Simulation summary

Heusler Co2MnSb (Fm-3m) by r2SCAN → shortest Co–Mn bond length 2.59 Å, shortest Co–Sb bond length 2.59 Å
hexagonal Zr₆PtAs₂ (P-62m) by r2SCAN → shortest Zr–Pt bond length 2.68 Å, shortest Zr–As bond length 2.85 Å
tetragonal CsLiHgSe₂ (I-4m2) by r2SCAN+rVV10 → shortest Hg–Se bond length 2.68 Å, shortest Li–Se bond length 2.68 Å, shortest Cs–Se bond length 3.73 Å
LaIn2Ga (P4/mmm) by r2SCAN → minimum In–In interatomic distance 3.25 Å, shortest La–Ga bond length 3.25 Å
CaMg4S5 (C2/m) by r2SCAN → shortest Mg–S bond length 2.56 Å, shortest Ca–S bond length 2.75 Å
triclinic C₁₀H₁₀N₄O (P-1) by r2SCAN+rVV10 → shortest H–O bond length 0.97 Å, shortest C–H bond length 1.08 Å, shortest C–N bond length 1.30 Å, minimum N–N interatomic distance 1.36 Å, minimum C–C interatomic distance 1.38 Å
orthorhombic SrZnOS (strontium zinc oxysulfide) (Pbca) by r2SCAN → shortest Zn–O bond length 1.92 Å, shortest Zn–S bond length 2.41 Å, shortest Sr–O bond length 2.42 Å
trigonal CsKMoF₆ (P-31c) by r2SCAN+U → shortest Mo–F bond length 1.97 Å, shortest K–F bond length 2.65 Å, shortest Cs–F bond length 3.02 Å
orthorhombic DyMnSi (Pnma) by r2SCAN → shortest Mn–Si bond length 2.54 Å, shortest Dy–Si bond length 2.97 Å
triclinic Mn(PF₆)₂ (P-1) by r2SCAN+U+rVV10 → shortest P–F bond length 1.55 Å, shortest Mn–F bond length 2.13 Å
monoclinic C₂₆H₃₀O₁₉ (C2) by r2SCAN+rVV10 → shortest H–O bond length 0.97 Å, shortest C–H bond length 1.08 Å, shortest C–O bond length 1.23 Å, minimum C–C interatomic distance 1.39 Å
CuAu2InO6 (C2/c) by r2SCAN+U+rVV10 → shortest Cu–O bond length 1.86 Å, shortest Au–O bond length 1.95 Å, shortest In–O bond length 2.19 Å
NaBiCu2F8 (I422) by r2SCAN → shortest Cu–F bond length 1.89 Å, shortest Bi–F bond length 2.36 Å, shortest Na–F bond length 2.40 Å
tetragonal La₂AuO₄ (I4/mmm) by r2SCAN → shortest Au–O bond length 2.09 Å, shortest La–O bond length 2.41 Å
trigonal LiCuCdF₆ (P-31c) by r2SCAN → shortest Cu–F bond length 1.89 Å, shortest Li–F bond length 1.99 Å, shortest Cd–F bond length 2.24 Å
tetragonal Nb₂Ni₂In (P4/mbm) by r2SCAN → minimum Ni–Ni interatomic distance 2.41 Å, shortest Nb–Ni bond length 2.58 Å, shortest Ni–In bond length 2.74 Å
triclinic Li₂CaCeCl₈ (P-1) by r2SCAN+rVV10 → shortest Li–Cl bond length 2.32 Å, shortest Ce–Cl bond length 2.58 Å, shortest Ca–Cl bond length 2.67 Å
rhombohedral La₂GeBr₂ (R-3m) by r2SCAN+rVV10 → shortest La–Ge bond length 3.06 Å, shortest La–Br bond length 3.10 Å
tetragonal Mg₃Rh₄As (I4/mmm) by r2SCAN → shortest Mg–Rh bond length 2.60 Å, shortest Rh–As bond length 2.60 Å
EuSn2I6 (R-3m) by r2SCAN+rVV10 → shortest Sn–I bond length 3.19 Å, shortest Eu–I bond length 3.22 Å
tetragonal Hg₂SiTe₄ (I-4) by r2SCAN+rVV10 → shortest Si–Te bond length 2.53 Å, shortest Hg–Te bond length 2.83 Å
Zr3AlCN (P-3m1) by r2SCAN → shortest Zr–C bond length 2.25 Å, shortest Zr–N bond length 2.29 Å, shortest Zr–Al bond length 2.98 Å
trigonal YSc₂As₃ (P-3m1) by r2SCAN → shortest Sc–As bond length 2.76 Å, shortest Y–As bond length 2.87 Å
K2CaCoF6 (P2/m) by r2SCAN+U → shortest Co–F bond length 2.01 Å, shortest Ca–F bond length 2.14 Å, shortest K–F bond length 2.98 Å